First-principles data

DFT (r2SCAN) run on monoclinic Mg10TiSnO20B4 (No. 12) finished: hole effective mass mh* at 2° from [100] = 3.7 m0, hole eff. mass (b direction) = 20 m0, hole effective mass at 2° from the normal to the ab plane = 24 m0
r²SCAN+rVV10 run on CaAuScTe3 (Cmcm) finished: effective hole mass parallel to a = 0.16 m0, c-axis hole mass mh,c = 0.73 m0, hole eff. mass (b direction) = 3.3 m0
DFT (r2SCAN) run on hexagonal ZnMg8N6 (No. 193) finished: effective mass of holes in the a–b plane = 1.2 m0
r²SCAN+rVV10 run on triclinic C13H15F5OZn (No. 2) finished: effective hole mass parallel to a = 24 m0
DFT (r2SCAN) run on trigonal TiEuSbO6 (No. 149) finished: effective mass of holes in the a–b plane = 5.9 m0, c-axis hole mass mh,c = 3.8 m0
DFT (r2SCAN) run on trigonal V2YbK2RbO8 (No. 164) finished: effective mass of holes in the a–b plane = 12 m0
r²SCAN+U run on Mn2V3Sb(PO4)6 (P1) finished: hole effective mass at 2° from the c axis = 22 m0
r²SCAN+rVV10 run on orthorhombic SrSe3 (No. 41) finished: effective hole mass parallel to a = 0.42 m0, hole eff. mass (b direction) = 0.70 m0, c-axis hole mass mh,c = 0.93 m0
r²SCAN+rVV10 run on C10H11NO4 (P-1) finished: effective mass of holes at an angle of 15° to [1−10] = 19 m0, effective mass of holes at an angle of 21° to [110] = 22 m0, hole effective mass at 6° from the c axis = 40 m0
r²SCAN+rVV10 run on monoclinic AgLaSrS3 (No. 11) finished: hole eff. mass (b direction) = 0.40 m0, hole effective mass mh* at 2° from [100] = 2.1 m0, hole effective mass at 2° from the normal to the ab plane = 7.5 m0
DFT (r2SCAN) run on FrCuF3 (I4/mcm) finished: effective mass of holes in the a–b plane = 3.3 m0
DFT (r2SCAN) run on tetragonal V9O25P (No. 82) finished: effective mass of holes in the a–b plane = 7.4 m0, c-axis hole mass mh,c = 2.7 m0
DFT (r2SCAN) run on hexagonal GaNiDy3Se7 (No. 173) finished: effective mass of holes in the a–b plane = 1.8 m0, c-axis hole mass mh,c = 4.6 m0
DFT (r2SCAN) run on monoclinic PuLi2F8 (No. 12) finished: hole effective mass mh* at 12° from [100] = 4.8 m0, hole eff. mass (b direction) = 9.5 m0, hole effective mass at 12° from the normal to the ab plane = 14 m0
r²SCAN+rVV10 run on C6H4MoN6O8Zn2 (I-42m) finished: effective mass of holes in the a–b plane = 42 m0, c-axis hole mass mh,c = 16 m0
r²SCAN+U+rVV10 run on rhombohedral VTl2KCl6 (No. 148) finished: effective mass of holes in the a–b plane = 3.3 m0, c-axis hole mass mh,c = 19 m0